Simulation summary

evGW0@r²SCAN predicts that rhombohedral WS2 has a computed band gap of 1.48 eV. As measured, it has an optical gap of 2.07 eV (3R).
HSE06 predicts that Cs2TlRuF6 (Fm-3m) has a computed band gap of 2.70 eV.
HSE06 predicts that Ga4Ba5Se10 (Cmme) has a computed band gap of 1.54 eV.
r2SCAN predicts that Cu2DyGdO4 (P-3m1) (remark: 4f levels left out) has a computed band gap of 2.96 eV.
HSE06 gives Li4Cs4PoTe3 (I4mm) a computed band gap of 2.84 eV.
HSE06 gives Cu7BiO12 (Im-3) a computed band gap of 1.80 eV.
HSE06 gives Mo2NpLi2O10 (P-1) a computed band gap of 3.85 eV.
HSE06 gives Ga4BaO7 (Pmn21) (-1% biaxial strain in the (001) plane) a computed band gap of 4.66 eV.
AM05 gives Ni2Y7Te2 (Imm2) a computed band gap of 0.00 eV.
HSE06 predicts that RhGaF6 (C2/m) has a computed band gap of 4.12 eV.
evGW@r²SCAN gives Mn3MgSeSTe2 (Cm) (on the lattice of MgCd3SeSTe2) a computed band gap of 2.21 eV.
r2SCAN gives La2In (P-6m2) a computed band gap of 0.00 eV.
HSEsol predicts that Sn2CuPd2Ni3 (Pm) (on the lattice of Ni3Au2CuSn2) has a computed band gap of 0.00 eV.
HLE17 predicts that TiGeO4 (I-4m2) (+2% biaxial strain in the (001) plane) has a computed band gap of 2.32 eV.
HSE06 predicts that Sn2NaRbO2F6 (Pnma) has a computed band gap of 4.83 eV.
r2SCAN gives Ga5Pt3La (Pnma) a computed band gap of 0.00 eV.